DFT results

Na4CdP2 (R-3m) by G0W0 from r2SCAN → electron complexity factor (G0W0) 1, G0W0 electron effective mass along the lightest direction 0.17 mₑ, largest principal electron effective mass (G₀W₀) 0.26 mₑ, assured electron complexity factor (G0W0) 1, assured DOS mass m_d* for electrons from G₀W₀ 0.22 mₑ